## crystalline MoTaN2 on amorphous ZrO2
r2SCAN results
remark: a learned potential made the glass; this method failed its lab check
effective work function: 3.894 eV

## Ba2PdZn2 (space group C2/m)
r2SCAN results
spectral extent of optical hyperbolicity: 0.00 eV
avg. Im ε_inter for λ from 800 to 2500 nm: 35

## Cu2AlS3 (space group Imm2)
r2SCAN results
Drude plasma frequency: 2.5 eV
root-mean-square Fermi velocity: 0.28 ×10⁶ m/s
spin-summed Fermi-level DOS: 0.58 per eV per atom
Eliashberg coupling constant λ: 0.25
transport electron-phonon coupling constant: 0.24
median phonon energy weighted by α_tr²F(ω)/ω: 14 meV

## SnO2 (tin(IV) oxide) (space group P42/mcm)
r2SCAN+rVV10 results
magnetic moment: 0.00 μB/atom

## Co2NiCuIn4 (space group Pmm2)
SevenNet-0 (machine-learned potential) results
cell volume per atom: 15.8 Å³ per atom

## InAlF4 (space group C2/c)
r2SCAN results
high-frequency dielectric constant ε∞ (r2SCAN): 3.30

## Cs2MgHgI6 (space group P1)
r2SCAN+rVV10 results
5p-projected electron count per Cs site in the occupied bands: 6.0
barycentre of the filled part of the Cs 5p band referenced to the valence band edge Ev: -7.37 eV
5d-projected electron count per Hg site in the occupied bands: 10
barycentre of the filled part of the Hg 5d band referenced to the valence band edge Ev: -5.99 eV
5p-projected electron count per I site in the occupied bands: 5.6
barycentre of the filled part of the I 5p band referenced to the valence band edge Ev: -1.12 eV

## Tl2CaNpS4 (space group P2/m)
r2SCAN+rVV10 results
electron effective mass along [010]: 2.7 m_e
electron m* (∥ a): 2.8 m_e

## ThIr (space group Cmcm), (010) surface
RPBE results
H adsorption energy (RPBE): -0.25 eV
S adsorption energy (RPBE): -1.40 eV
hydrogen adsorption energy minus sulfur adsorption energy calculated with the RPBE functional: 1.15 eV

## CTe2 (carbon ditelluride) (space group Pbcn), under 0.5 GPa pressure
evGW0@r2SCAN results
calculated VBM–CBM gap: 1.70 eV

## chalcopyrite zinc germanium diarsenide, As_Ge, in the growth environment that most promotes this defect
r2SCAN with HSE06 band edges results
defect formation energy at the valence band maximum (q = +1): 0.27 eV
defect formation energy at the valence band maximum (q = 0): 1.05 eV
defect formation energy at the valence band maximum (q = -1): 2.21 eV

## Hf2CuIn (space group P4/mmm)
HSE06 results
lowest zone-centre optic mode frequency (negative when imaginary): 76.79 cm⁻¹

## MgZnSe2 (space group Cm), v_Zn, site at 0.75 0 0.25, multiplicity 2, Wyckoff letter a
r2SCAN+rVV10 with HSE06 band edges results
zero-phonon line energy E_ZPL for capture of an electron by the defect with charge -1: 1.39 eV
relaxation energy for electron capture in charge state -1: 0.48 eV
average phonon energy for electron capture in charge state -1: 22 meV
S (Huang–Rhys, lower bound) for e⁻ capture at q = -1: 21.5
classical barrier for electron capture by multiphonon emission at a center of charge -1: 0.44 eV
luminescence peak if a centre of charge -1 captures an electron radiatively: 0.91 eV

## BaNb7O9 (space group P4/mmm)
r2SCAN results
perceptual lightness L*: 73
color coordinate a*: -2
CIE b*: 7
CIELAB chroma C*: 7

## BiGeTe3 (space group C2/m)
HSE06 with spin–orbit coupling results
undoped σ/τ along the least conducting axis at 300 K: 3.1 ×10¹⁸ per Ω m s
undoped σ/τ along the least conducting axis at 600 K: 7.4 ×10¹⁸ per Ω m s
undoped σ/τ along the least conducting axis at 900 K: 12 ×10¹⁸ per Ω m s

## Sr2InGaO5 (space group Cmc21), at 300 kelvin
r2SCAN results
median phonon group velocity (heat-carrying modes, minimum-κ direction): 1.8 km s⁻¹
median relaxation time τ of the heat carriers in the most thermally resistive direction: 9.1 ps

## PbCu2SiS4 (space group P3221)
HSE06 results
calculated Eg^dir: 2.55 eV

## WRu5Si4 (space group P4/mmm)
r2SCAN results
enthalpy of formation: -0.54 eV atom⁻¹

## Sr3TbRhO6 (space group R-3c)
r2SCAN results
stiffness coefficient c11: 185 GPa
stiffness coefficient c12: 76.4 GPa
stiffness coefficient c13: 70.8 GPa
stiffness coefficient c33: 270 GPa
stiffness coefficient c44: 70.0 GPa
stiffness coefficient c14: 10.7 GPa

## CoPt2Ni, thin film exposing the (100) face, film thickness ca. 9 Å, Miller indices {110} referred to the underlying tetragonal lattice
PBEsol+DMFT results
largest local d moment surviving at long times in the paramagnet: 1.792 μB
maximum short-time (τ = 0) d-shell moment: 1.982 μB

## NaHoSe2 (space group R-3m), electrons in the conduction band
r2SCAN with spin–orbit coupling results
Seebeck coefficient α for a doping density of 1e+18/cm³ at 600 K: -619 uV/K
Seebeck coefficient α for a doping density of 1e+19/cm³ at 600 K: -421 uV/K
Seebeck coefficient α for a doping density of 1e+20/cm³ at 600 K: -229 uV/K
Seebeck coefficient α for a doping density of 1e+21/cm³ at 600 K: -81 uV/K

## B4PAsSb2 (space group Pmm2), under 6 GPa pressure
HSE06 results
maximum distance from P to its first-shell neighbors: 2.019 Å
ΔV/V0: -4.145 %

## Ba3SrPa2O9 (space group C2)
r2SCAN results
energy above hull (E_hull): 0.0 meV/atom
cohesive energy: 6.59 eV atom⁻¹
density: 6.95 g/cm^3
formation enthalpy with spin-orbit coupling: -3.527 eV atom⁻¹

## Mg2Al3VS8 (space group R-3m)
r2SCAN results
mh (∥ ab): 8.0 m_e
mh* (∥ c): 14 m_e